DFT results

With r2SCAN meta-GGA, we obtain for SrPdIn<sub>4</sub> (Cmcm) a root-mean-square displacement of Sr along one axis at 298 K of 0.106 Å, a root-mean-square displacement of Pd along one axis at 298 K of 0.099 Å and a root-mean-square displacement of In along one axis at 298 K of 0.116 Å.